DFT results

We ran DFT-PBEsol on cubic GdNiSb and found that its maximum atom-resolved spin moment is 6.807 μB.